DFT results

tetragonal SnCdO2 (space group P4mm)
functional: PBE+D3(BJ)
unit cell volume (Z = 1): 68.11 Å³

Mg2Y6Ga3Si (space group I4mm)
functional: GGA-PBEsol
unit cell volume (24 atoms): 554.6 Å³